Computed values

Task: estimate the r2SCAN+U result for the lithium silver neptunium chloride Li₂AgNpCl₈ (#2).
Answer: volume magnetization μ0M 0.073 T

Q: What does r²SCAN give for intermetallic Ni₂PtAl (#123)?
A: The volume magnetization μ0M is 0.22 T and the spin polarization at the Fermi level is -56 %.

Task: estimate the r²SCAN result for the scandium manganese arsenide ScMn₆As₄ (#187).
Answer: volume magnetization μ0M 0.053 T and spin polarization at the Fermi level 16 %

Task: estimate the r2SCAN+U result for CrAcGeO₆ (#163).
Answer: volume magnetization μ0M 0.10 T

Q: What does r²SCAN give for the europium tantalum oxide Eu₆TaO₁₂ (#148)?
A: The volume magnetization μ0M is 1.51 T and the spin polarization at the Fermi level is 100 %.

Q: What does r2SCAN+rVV10 give for Tl6TaCl12 (R-3)?
A: The volume magnetization μ0M is 0.016 T and the spin polarization at the Fermi level is -45 %.

Task: estimate the r²SCAN result for Sc₂La₂CSb₂ (#139).
Answer: volume magnetization μ0M 0.078 T and spin polarization at the Fermi level 4 %

Q: What does r²SCAN give for the manganese platinum gold antimonide Mn₂PtAuSb₂ (#160)?
A: The volume magnetization μ0M is 0.84 T and the spin polarization at the Fermi level is 70 %.

Task: estimate the r²SCAN result for the strontium copper plutonium nitride SrCuPu₂N₄ (#63).
Answer: volume magnetization μ0M 0.70 T and spin polarization at the Fermi level 100 %

Task: estimate the r2SCAN+rVV10 result for IrRb₄SbCl₁₂ (#123).
Answer: volume magnetization μ0M 0.005 T

Q: What does r2SCAN+rVV10 give for the potassium silver uranium selenide K₂AgU₂Se₆ (#12)?
A: The volume magnetization μ0M is 0.10 T.

Task: estimate the r²SCAN result for MoNi2Pt9 (P4/mmm).
Answer: volume magnetization μ0M 0.29 T and spin polarization at the Fermi level -20 %